Computed values

Q: What does r²SCAN+rVV10 give for Cs$_{3}$Dy$_{2}$YTe$_{6}$ (cesium dysprosium yttrium telluride) [#12] (remark: 4f levels left out)?
A: The ΔE$_{hull}$ is 2 meV atom⁻¹, the crystal density is 5.64 g/cm3 and the formation energy per atom including spin-orbit coupling is -1.652 eV atom⁻¹.